Simulation summary

r2SCAN gives AlBiO3 [R-3c] a volume of the conventional unit cell (hexagonal axes) of 322.5 Å³, a number of formula units Z of 6 and a volume per atom of 10.75 Å³. PBEsol gives MoRu [P-3m1] a unit cell volume (Z = 2) of 57.68 Å³ and a volume per atom of 14.42 Å³. r2SCAN gives Cl2O2Sr2Zn [I4/mmm] a conventional cell volume of 252.6 Å³ and a number of atoms in the cell of 14. r2SCAN gives FeGa2Si [P63/mmc] a conventional cell volume of 107.6 Å³, a number of atoms in the cell of 8 and a volume per atom of 13.45 Å³. r2SCAN predicts that Al2RhRu2Ta [P4mm] has a unit cell volume of 85.47 Å³ and a number of formula units Z of 1. PBEsol predicts that Cd3Se4Sn [Fmmm] has a unit-cell volume (32 atoms) of 743.0 Å³. PBEsol predicts that AsLi2O6Ta [R-3] has a volume of the conventional unit cell (hexagonal axes) of 289.2 Å³ and a number of atoms in the cell of 30. LAK gives AgNb [P4/mmm] a unit-cell volume of 37.18 Å³ and a number of formula units Z of 1. SevenNet-l3i5 (machine-learned potential) gives AlB2-type B2Zr [P6/mmm] a cell volume of 31.08 Å³, a number of atoms in the cell of 3 and a volume per atom of 10.36 Å³. PW91 predicts that zinc-blende NNb has a unit cell volume (8 atoms) of 108.1 Å³. r²SCAN+rVV10 predicts that InLi5Te3 [Cmcm] has a volume of the unit cell of 917.3 Å³, a number of formula units Z of 4 and a volume per atom of 25.48 Å³. r²SCAN+rVV10 gives C3ReW3 [P63mc] a cell volume of 154.6 Å³, a number of formula units Z of 2 and a volume per atom of 11.04 Å³. rev-vdW-DF2 predicts that BaPd(IO3)4 [P1] has a unit cell volume of 292.1 Å³ and a number of formula units Z of 1. r2SCAN gives Ag2Ga3LiO6 [C2/m] a conventional cell volume (Z = 2) of 279.2 Å³ and a volume per atom of 11.63 Å³. PBE gives B4Os3V [Cmcm] a volume of the conventional unit cell (32 atoms) of 332.8 Å³ and a volume per atom of 10.40 Å³. PBEsol predicts that KMo3Te3 [P63/m] has a volume of the conventional unit cell (14 atoms) of 363.5 Å³. r2SCAN gives CoIn2Sc3 [P4/mmm] a unit cell volume of 121.1 Å³ and a number of atoms in the cell of 6. PET-MAD-S 1.6 (machine-learned potential) gives Mg2RhZr [P4mm] (remark: doubtful: it relaxed to a cell whose proportions differ from the given one's by over 8%) a unit cell volume (Z = 1) of 77.68 Å³ and a volume per atom of 19.42 Å³. r²SCAN0 gives β-MgMoO4 [C2/m] a unit cell volume of 630.2 Å³, a number of formula units Z of 8 and a volume per atom of 13.13 Å³. r2SCAN gives Er3P4Pd7 [C2/m] a unit cell volume of 457.2 Å³ and a number of formula units Z of 2. MACE-MPA-0+D3(BJ) (machine-learned potential) gives AlN3ScY [Imm2] a unit cell volume (12 atoms) of 137.0 Å³. r²SCAN+SOC gives AsCdSbSn [I212121] a unit-cell volume of 505.0 Å³ and a number of formula units Z of 4. rMS-RPBEl predicts that Al2GaTi2W [C2/m] has a unit cell volume (12 atoms) of 194.1 Å³ and a volume per atom of 16.18 Å³. HSE06 gives Cs2F6MgMn [P4/mmm] a unit cell volume of 156.5 Å³, a number of formula units Z of 1 and a volume per atom of 15.65 Å³. Stillinger-Weber (force field) predicts that ordered ZnSe0.5Te0.5 [I-42d] has a unit cell volume (16 atoms) of 409.7 Å³. r2SCAN gives CsF9Rb3Zn2 [P-3m1] a cell volume V of 271.5 Å³, a number of atoms in the cell of 15 and a volume per atom of 18.10 Å³. r2SCAN gives HgTe6Zn5 [P1] a conventional cell volume of 321.9 Å³ and a number of formula units Z of 1. r2SCAN gives Al4La4SSe [C2/m] a unit cell volume (20 atoms) of 527.8 Å³. PET-OMat-S (machine-learned potential) predicts that wolframite-type InNbO4 has a volume of the conventional unit cell (Z = 2) of 151.6 Å³. r²SCAN+rVV10 predicts that Ba2CoFeMn2P4 [C222] (remark: doubtful: the cells may be in different spin or electronic states, so their differences needn't come from the stated change) has a unit-cell volume (Z = 2) of 355.1 Å³. PBEsol predicts that CrMnO4 [Cmmm] has a unit-cell volume (12 atoms) of 110.0 Å³. r2SCAN predicts that CuMg3O4 [I4/mcm] has a cell volume of 296.6 Å³ and a number of atoms in the cell of 32.